First-principles data

compound	space group	method	result
Si3As4	Fd-3m	r²SCAN	conventional cell volume 1110 Å³; number of atoms in the cell 56; volume per atom 19.82 Å³
Pb<sub>3</sub>O(OH)<sub>2</sub>I<sub>2</sub>	No. 12	r²SCAN	unit cell volume (Z = 4) 972.8 Å³
Cu4MnHgGe2Te8	Amm2	GGA-PBEsol	volume of the conventional unit cell (32 atoms) 877.8 Å³
GeSb<sub>2</sub>Se<sub>2</sub>Te<sub>2</sub>	No. 166	MACE-MPA-0 (machine-learned potential)	unit cell volume (hexagonal axes, Z = 3) 574.6 Å³
Co<sub>2</sub>Ga<sub>3</sub>	No. 75	r²SCAN	cell volume V (Z = 3) 207.0 Å³
Cr5Pb	Cmmm	GGA-PBEsol	unit cell volume 155.7 Å³; number of atoms in the cell 12
Cd<sub>3</sub>Zn<sub>2</sub>Se<sub>3</sub>Te<sub>2</sub>	No. 160	r²SCAN	cell volume V (hexagonal axes) 697.8 Å³; number of formula units Z 3
Mg<sub>6</sub>SeTe<sub>5</sub>	No. 65	r²SCAN	unit cell volume (24 atoms) 608.6 Å³; volume per atom 25.36 Å³